| compound | space group | system | functional | result | expt. |
|---|---|---|---|---|---|
| Ga3PAsSb | Imm2 | - | DFT-r2SCAN | min. optical phonon freq. at Γ (imag. as negative) 64.39 cm-1 | - |
| BTe | P-3m1 | - | rev-vdW-DF2 | min. optical phonon freq. at Γ (imag. as negative) 90.92 cm-1; average lattice thermal conductivity at 300 K 41.26 W/(m·K); lattice thermal conductivity perpendicular to the c axis at 300 K 60.51 W/(m·K) | - |
| orthorhombic ZnSiN₂ | - | (001) plane strained biaxially by -1% | DFT-PBEsol | min. optical phonon freq. at Γ (imag. as negative) 142.7 cm-1; mean high-frequency relative permittivity 5.186; zero-frequency electronic refractive index (directional average) 2.277 | ZnSiN2 (Pna21): refractive index = 2.18 (film, at 676.4 nm, in the basal plane, TM guided mode, assumed to be n_y) |
| Hf₂CrMn₃ | R3̄m | - | DFT-PBEsol | min. optical phonon freq. at Γ (imag. as negative) 144.8 cm-1 | - |
| SrCa3Au4 | P3m1 | - | DFT-PBEsol | min. optical phonon freq. at Γ (imag. as negative) 29.27 cm-1 | - |
| Al₂TeSe | P6̄m2 | - | optPBE-vdW | min. optical phonon freq. at Γ (imag. as negative) 17.13 cm-1 | - |
| K₂SrCdCl₆ | Fm3̄m | - | optB88-vdW | min. optical phonon freq. at Γ (imag. as negative) -72.69 cm-1 | - |
| KAgCl₂ | R3̄m | - | DFT-r2SCAN | min. optical phonon freq. at Γ (imag. as negative) 62.97 cm-1 | - |